formula; symmetry; functional; result
orthorhombic ordered ZrTa0.5Nb0.5Ge; Immm; r²SCAN; "magnitude of CQ(Ta) 438 MHz; frequency of the uppermost Ta NQR line 86.1 MHz; zz component of the Nb electric-field-gradient tensor in its principal axis system 1.83 ×10²¹ V/m²; EFG asymmetry parameter η at the Nb site 0.92; magnitude of CQ(Nb) 14.2 MHz; frequency of the uppermost Nb NQR line 2.19 MHz"
tetragonal ScHfRuZn; P4mm; r²SCAN; "magnitude of CQ(Hf) 227 MHz; frequency of the uppermost Hf NQR line 48.6 MHz; zz component of the Ru electric-field-gradient tensor in its principal axis system 1.98 ×10²¹ V/m²; EFG asymmetry parameter η at the Ru site 0.00; magnitude of CQ(Ru) 22.0 MHz; frequency of the uppermost Ru NQR line 6.61 MHz"
hexagonal NbNi6Al; P-6m2; r²SCAN; "magnitude of CQ(Al) 0.464 MHz; frequency of the uppermost Al NQR line 0.139 MHz"
trigonal Tm2O2S; P-3m1; r²SCAN; "magnitude of CQ(S) 3.14 MHz; frequency of the uppermost S NQR line 1.57 MHz"
trigonal Ba3Hf2TiO9; P-3m1; r²SCAN; "magnitude of CQ(Ti) 1.22 MHz; frequency of the uppermost Ti NQR line 0.261 MHz"
orthorhombic NaBaZrF7; Pnma; r²SCAN; "magnitude of CQ(Ba) 30.2 MHz; frequency of the uppermost Ba NQR line 15.2 MHz; zz component of the Zr electric-field-gradient tensor in its principal axis system 6.97 ×10²¹ V/m²; EFG asymmetry parameter η at the Zr site 0.75; magnitude of CQ(Zr) 29.7 MHz; frequency of the uppermost Zr NQR line 8.18 MHz"
monoclinic ordered Zr0.5Ti0.5Ni; P2_1/m; r²SCAN; "magnitude of CQ(Ti) 8.56 MHz; frequency of the uppermost Ti NQR line 1.81 MHz"
orthorhombic Ti2Pd2Pt; Cmcm; r²SCAN; "magnitude of CQ(Pd) 96.8 MHz; frequency of the uppermost Pd NQR line 29.0 MHz"
orthorhombic Sr2GaTiS5; Cmc2_1; r²SCAN; "magnitude of CQ(Ti) 37.9 MHz; frequency of the uppermost Ti NQR line 8.09 MHz"
tetragonal Mg2CrIr5B2; P4/mbm; r²SCAN; "magnitude of CQ(Cr) 8.29 MHz; frequency of the uppermost Cr NQR line 4.15 MHz; zz component of the B electric-field-gradient tensor in its principal axis system 0.27 ×10²¹ V/m²; magnitude of CQ(B) 0.269 MHz"
orthorhombic ScRuCuAl; Pmmm; r²SCAN; "magnitude of CQ(Ru) 152 MHz; frequency of the uppermost Ru NQR line 45.7 MHz; zz component of the Cu electric-field-gradient tensor in its principal axis system 2.48 ×10²¹ V/m²; EFG asymmetry parameter η at the Cu site 0.10; magnitude of CQ(Cu) 13.2 MHz; frequency of the uppermost Cu NQR line 6.61 MHz"
orthorhombic BaCuH3; Cmc2_1; r²SCAN; "magnitude of CQ(Cu) 11.2 MHz; frequency of the uppermost Cu NQR line 6.36 MHz"
hexagonal LiCu2Sn; P6_3/mmc; r²SCAN; "magnitude of CQ(Cu) 10.6 MHz; frequency of the uppermost Cu NQR line 5.30 MHz; zz component of the Sn electric-field-gradient tensor in its principal axis system -12.4 ×10²¹ V/m²; EFG asymmetry parameter η at the Sn site 0.00"
tetragonal BaAu4Al4; P4_2/nmc; r²SCAN; "magnitude of CQ(Al) 2.95 MHz; frequency of the uppermost Al NQR line 0.882 MHz"
tetragonal HfPd2Cu; P4/mmm; r²SCAN; "magnitude of CQ(Pd) 90.4 MHz; frequency of the uppermost Pd NQR line 27.1 MHz; zz component of the Cu electric-field-gradient tensor in its principal axis system 6.63 ×10²¹ V/m²; EFG asymmetry parameter η at the Cu site 0.00; magnitude of CQ(Cu) 35.3 MHz; frequency of the uppermost Cu NQR line 17.6 MHz"
monoclinic VCo2Pt8; C2/m; r²SCAN; "magnitude of CQ(V) 0.892 MHz; frequency of the uppermost V NQR line 0.177 MHz; EFG asymmetry parameter η at the Co site 0.62"
tetragonal Hf4NiPt; I422; r²SCAN; "magnitude of CQ(Ni) 2.69 MHz; frequency of the uppermost Ni NQR line 1.34 MHz"
K2CeBr2Cl4; C2/m; r²SCAN+rVV10; "magnitude of CQ(Cl) 4.34 MHz; frequency of the uppermost Cl NQR line 2.20 MHz"
monoclinic NaEuAs2O7; C2; r²SCAN; "magnitude of CQ(As) 100 MHz; frequency of the uppermost As NQR line 50.2 MHz"
BaMgTaN3; Cmcm; r²SCAN; "magnitude of CQ(Mg) 2.83 MHz; frequency of the uppermost Mg NQR line 0.839 MHz; zz component of the Ta electric-field-gradient tensor in its principal axis system 19.4 ×10²¹ V/m²; EFG asymmetry parameter η at the Ta site 0.12; magnitude of CQ(Ta) 1486 MHz; frequency of the uppermost Ta NQR line 318 MHz"
TiPd8In2; C2/m; r²SCAN; "magnitude of CQ(In) 86.6 MHz; frequency of the uppermost In NQR line 14.4 MHz"
triclinic YPSe3S; P-1; r²SCAN+rVV10; "magnitude of CQ(S) 30.4 MHz; frequency of the uppermost S NQR line 15.2 MHz"
hexagonal SrCa2Al6; P6/mmm; r²SCAN; "magnitude of CQ(Ca) 0.302 MHz; frequency of the uppermost Ca NQR line 0.065 MHz; zz component of the Al electric-field-gradient tensor in its principal axis system 2.88 ×10²¹ V/m²; EFG asymmetry parameter η at the Al site 0.27; magnitude of CQ(Al) 10.2 MHz; frequency of the uppermost Al NQR line 3.02 MHz"
monoclinic Mg4PdBi; C2/c; r²SCAN; "magnitude of CQ(Bi) 255 MHz; frequency of the uppermost Bi NQR line 41.0 MHz"